SrNiIn6 (P4/mmm) by r²SCAN => formation energy relative to the convex hull 25 meV atom⁻¹, cohesion energy 2.91 eV per atom, density of states at the Fermi energy 0.34 per eV per atom, bare linear specific-heat coefficient γb 6.32 mJ/(mol K²), crystallographic density Dx 6.96 g/cm^3
Sr5Ga5Sn (P-6m2) by r²SCAN => formation energy relative to the convex hull 55 meV atom⁻¹, cohesion energy 2.97 eV per atom, density of states at the Fermi energy 0.35 per eV per atom, bare linear specific-heat coefficient γb 8.9 mJ/(mol K²), crystallographic density Dx 4.96 g/cm^3, ΔEf with SOC -0.570 eV per atom
La2MgPt3Si4 (P-4m2) by r²SCAN => formation energy relative to the convex hull 1 meV atom⁻¹, cohesion energy 5.60 eV per atom, density of states at the Fermi energy 0.33 per eV per atom, bare linear specific-heat coefficient γb 7.7 mJ/(mol K²), crystallographic density Dx 8.82 g/cm^3, ΔEf with SOC -1.063 eV per atom
MnNi14Zn (Amm2) by r²SCAN => formation energy relative to the convex hull 46 meV atom⁻¹, cohesion energy 4.40 eV per atom, density of states at the Fermi energy 0.99 per eV per atom, bare linear specific-heat coefficient γb 37.3 mJ/(mol K²), crystallographic density Dx 9.02 g/cm^3
BaScBi (I4/mmm) by r²SCAN+rVV10 => formation energy relative to the convex hull 53 meV atom⁻¹, cohesion energy 3.83 eV per atom, density of states at the Fermi energy 0.62 per eV per atom, bare linear specific-heat coefficient γb 4.38 mJ/(mol K²), crystallographic density Dx 6.34 g/cm^3, ΔEf with SOC -0.813 eV per atom
Ca3MnP3 (Imm2) by r²SCAN => formation energy relative to the convex hull 89 meV atom⁻¹, cohesion energy 3.93 eV per atom, density of states at the Fermi energy 0.26 per eV per atom, bare linear specific-heat coefficient γb 4.20 mJ/(mol K²), crystallographic density Dx 2.75 g/cm^3
Rb2HgBr (Cmcm) by r²SCAN+rVV10 => formation energy relative to the convex hull 41 meV atom⁻¹, cohesion energy 2.04 eV per atom, density of states at the Fermi energy 0.42 per eV per atom, bare linear specific-heat coefficient γb 3.96 mJ/(mol K²), crystallographic density Dx 4.47 g/cm^3, ΔEf with SOC -1.075 eV per atom
Mn2Co3Zn3 (Pmmm) by r²SCAN => formation energy relative to the convex hull 35 meV atom⁻¹, cohesion energy 3.23 eV per atom, density of states at the Fermi energy 0.29 per eV per atom, bare linear specific-heat coefficient γb 5.44 mJ/(mol K²), crystallographic density Dx 8.07 g/cm^3
Mg4VPt15 (P4/mmm) by r²SCAN => formation energy relative to the convex hull 1 meV atom⁻¹, cohesion energy 5.46 eV per atom, density of states at the Fermi energy 0.84 per eV per atom, bare linear specific-heat coefficient γb 39.8 mJ/(mol K²), crystallographic density Dx 16.97 g/cm^3, ΔEf with SOC -0.594 eV per atom
Ba2Mg3Ga (R-3m) by r²SCAN => formation energy relative to the convex hull 66 meV atom⁻¹, cohesion energy 2.18 eV per atom, density of states at the Fermi energy 0.80 per eV per atom, bare linear specific-heat coefficient γb 11.28 mJ/(mol K²), crystallographic density Dx 3.72 g/cm^3
ZrTiCSe (P-3m1) by r²SCAN => formation energy relative to the convex hull 29 meV atom⁻¹, cohesion energy 6.40 eV per atom, density of states at the Fermi energy 0.19 per eV per atom, bare linear specific-heat coefficient γb 1.76 mJ/(mol K²), crystallographic density Dx 6.37 g/cm^3
Mg8PtCu2 (C2/m) by r²SCAN => formation energy relative to the convex hull 60 meV atom⁻¹, cohesion energy 2.69 eV per atom, density of states at the Fermi energy 0.32 per eV per atom, bare linear specific-heat coefficient γb 8.4 mJ/(mol K²), crystallographic density Dx 4.23 g/cm^3, ΔEf with SOC -0.210 eV per atom
CuAuZn (I4mm) by r²SCAN => formation energy relative to the convex hull 21 meV atom⁻¹, cohesion energy 3.07 eV per atom, density of states at the Fermi energy 0.26 per eV per atom, bare linear specific-heat coefficient γb 1.86 mJ/(mol K²), crystallographic density Dx 12.72 g/cm^3, ΔEf with SOC -0.147 eV per atom
V2Rh3Ge (Cmmm) by r²SCAN => formation energy relative to the convex hull 62 meV atom⁻¹, cohesion energy 5.38 eV per atom, density of states at the Fermi energy 0.45 per eV per atom, bare linear specific-heat coefficient γb 6.36 mJ/(mol K²), crystallographic density Dx 9.78 g/cm^3
U2Cu2As3O (P4/nmm) by r²SCAN => formation energy relative to the convex hull 0.0 meV atom⁻¹, cohesion energy 5.01 eV per atom, density of states at the Fermi energy 0.48 per eV per atom, bare linear specific-heat coefficient γb 8.96 mJ/(mol K²), crystallographic density Dx 10.02 g/cm^3, ΔEf with SOC -1.239 eV per atom
Ta4CoNi (P4/mcc) by r²SCAN => formation energy relative to the convex hull 0.0 meV atom⁻¹, cohesion energy 7.08 eV per atom, density of states at the Fermi energy 0.98 per eV per atom, bare linear specific-heat coefficient γb 13.80 mJ/(mol K²), crystallographic density Dx 15.14 g/cm^3, ΔEf with SOC -0.229 eV per atom